Simulation summary

CLa<sub>5</sub> in R-3m; rVV10; unit-cell volume (hexagonal axes, Z = 3): 591.3 Å³
N<sub>5</sub>Ti<sub>3</sub>V<sub>2</sub> in Immm; r2SCAN; volume of the conventional unit cell: 183.6 Å³; number of atoms in the cell: 20
S<sub>2</sub>Se<sub>4</sub>Sn<sub>3</sub> in C2/m; PBE+D3(BJ); unit cell volume (Z = 2): 443.4 Å³; volume per atom: 24.63 Å³
CIY<sub>2</sub> in P6<sub>3</sub>/mmc; r²SCAN+rVV10; unit cell volume (Z = 2): 179.3 Å³; volume per atom: 22.41 Å³
LaNi2Si in R-3m; PBEsol; cell volume V (hexagonal axes): 203.2 Å³; number of atoms in the cell: 12
GeS<sub>2</sub>Sb<sub>2</sub>Te<sub>2</sub> in Cm; LDA; unit cell volume (Z = 4): 777.6 Å³
BiTl in P4/mmm; PBEsol; cell volume V (2 atoms): 59.92 Å³; volume per atom: 29.96 Å³
B2 TiCo in Pm-3m; EAM (force field); unit cell volume: 28.36 Å³; number of atoms in the cell: 2; volume per atom: 14.18 Å³
CaCuZn in Pnma; PBEsol; unit cell volume (12 atoms): 226.2 Å³
Nd₄NiAs in P4/mcc, No. 124; PBE; volume of the conventional unit cell (12 atoms): 329.6 Å³
beta-Br<sub>3</sub>Ti; r²SCAN+D3(BJ); cell volume V: 223.2 Å³; number of atoms in the cell: 8
AgCoCu in P3m1; PBE; volume of the unit cell: 41.38 Å³; number of formula units Z: 1; volume per atom: 13.79 Å³
CeCoSi in P4/nmm; r2SCAN; volume of the conventional unit cell: 112.0 Å³; number of formula units Z: 2
H<sub>6</sub>K<sub>2</sub>O<sub>6</sub>Pd in R-3; r2SCAN; volume of the conventional unit cell (hexagonal axes): 446.8 Å³; number of atoms in the cell: 45; volume per atom: 9.930 Å³
AgAu<sub>4</sub>Hf in C2/m; AM05; unit cell volume (Z = 2): 208.9 Å³; volume per atom: 17.41 Å³
AlB2-type B<sub>2</sub>Y in P6/mmm; PBEsol; unit cell volume: 35.49 Å³; number of formula units Z: 1